Simulation summary

AgRh2Ir3Sb4Te2Se6 (space group P-3, trigonal), gap: HSE06, wavelength: 365, period: 100, width: 30, height: 150; r2SCAN+rVV10, with independent particles; film's refractive index n at 365 nm: 3.57; film's extinction coefficient k at 365 nm: 2.42
Cu2FeSnSe4 (space group I-42m), (110) surface, ending in half a plane of Se over FeSnSe2, from the bulk band edges; r²SCAN; surface electron affinity: 4.99 eV
Sc3C2Sb (space group P63/mmc); r²SCAN; interband ε2 (3 eV): 9.9; interband ε2 (5 eV): 7.9
CaIrSn, (100) film, ≈11-Å-thick layer with the outermost Ca substituted by Mg, indices in the ordered crystal's lattice basis; GGA-PBEsol; density of states within about 0.2 eV of the Fermi level: 0.639 states/eV per atom
K3PmEr2Te6 (space group C2/m, monoclinic); r2SCAN+rVV10; hole mass (along a): 0.37 m_e; hole mass (along b): 0.38 m_e; hole mass (normal to the ab plane): 2.2 m_e
NbCrSi4 (space group C2/m); r²SCAN; resistivity times mean free path along worst axis: 30.2 ×10⁻¹⁶ Ω m²
CdZn2Te3 (space group Cc, monoclinic), electrons; r2SCAN with spin–orbit coupling; highest power factor over relaxation time (300 K): 1.3 ×10¹⁰ W/(m K² s); highest power factor over relaxation time (600 K): 5.9 ×10¹⁰ W/(m K² s); highest power factor over relaxation time (900 K): 20 ×10¹⁰ W/(m K² s)
SrMg4Ag (space group Pmma, orthorhombic); r²SCAN; volume: 26.0 Å³ per atom
NaRuF6 (space group R-3); r²SCAN; net moment: 0.38 μB per atom
Ba2Pd4InSn (space group P-3m1, trigonal); r²SCAN; reflectance (450 nm): 43 %; reflectance (550 nm): 44 %; reflectance (633 nm): 48 %; reflectance (650 nm): 50 %
YRuGeSi (space group P21/m, monoclinic); r²SCAN; interband ε2 (3 eV): 15; interband ε2 (5 eV): 9.0
Ti13Mn5Cu6O4 (space group Cm); r²SCAN; computed band gap: 0.00 eV